Calculated properties

Formula; System; Method; CBM depth below vacuum [eV]
reidite-type hafnium orthosilicate(101) surface; terminated by HfO over O, from the bulk band edges; HSE06; 0.65